Task: estimate the GGA-PBE result for Mn2Fe3Co4B2 in Cmmm.
Answer: unit cell volume 227.7 Å³ and number of formula units Z 2

Task: estimate the r²SCAN result for intermetallic BaCdZn2 in No. 160.
Answer: unit cell volume (hexagonal axes) 322.8 Å³, number of formula units Z 3 and volume per atom 26.90 Å³

Task: estimate the LDA result for ordered Ge0.25Si0.75 in No. 115.
Answer: volume of the unit cell 80.81 Å³, number of atoms in the cell 4 and volume per atom 20.20 Å³

Q: What does r2SCAN+rVV10 give for Ag2CdGeTe3Se in No. 8?
A: The unit cell volume (16 atoms) is 482.2 Å³.

Q: What does r²SCAN give for YFeScCrN4 in Imma?
A: The volume of the conventional unit cell is 350.7 Å³ and the number of atoms in the cell is 32.

Q: What does MACE-MPA-0 (machine-learned potential) give for SnPbSi6C4Ge4 in No. 38 (remark: doubtful: it relaxed to a cell whose proportions differ from the given one's by over 8%)?
A: The cell volume is 545.2 Å³ and the number of atoms in the cell is 32.

Task: estimate the LDA result for titanium molybdenum silicide (TiMo2Si6) in No. 21.
Answer: cell volume V 238.4 Å³ and number of atoms in the cell 18

Q: What does EAM (force field) give for intermetallic Fe3Co2Pt in No. 164?
A: The volume of the unit cell (Z = 1) is 68.82 Å³.